rhombohedral Ca3 O6 S1 [No. 148] by DFT (LDA) → volume of the unit cell (hexagonal axes) 322.1 Å³, number of formula units Z 3
Na2Al2S3Te [C2] by DFT (LDA) → volume of the unit cell 377.8 Å³, number of atoms in the cell 16
rhombohedral hafnium tantalum niobium nitride HfTa2Nb2N5 [No. 166] by DFT-PBEsol → volume of the unit cell (hexagonal axes) 319.4 Å³, number of atoms in the cell 30
Cu2CdSnSeTe3 [Aem2] by DFT-PBEsol → volume of the unit cell (32 atoms) 894.5 Å³
LiMnAs [P4/nmm] by r2SCAN+rVV10 → volume of the unit cell 107.5 Å³, number of atoms in the cell 6
triclinic Au1 H1 O1 [No. 2] by rev-vdW-DF2 → volume of the unit cell (Z = 2) 86.14 Å³, volume per atom 14.36 Å³
monoclinic Mo1 O6 Si1 Sr1 [No. 12] by DFT (r2SCAN) → volume of the unit cell 494.3 Å³, number of formula units Z 4, volume per atom 13.73 Å³
tetragonal lithium tantalum oxide LiTaO3 [No. 127] by PET-MAD-S 1.6+D3(BJ) (machine-learned potential) → volume of the unit cell 112.2 Å³, number of atoms in the cell 10